{"compound": "CaMgSe₂", "space_group": "R-3m", "method": "PET-OMAD-S (machine-learned potential)", "entropy at 298.15 K [J/(mol K)]": 136.68}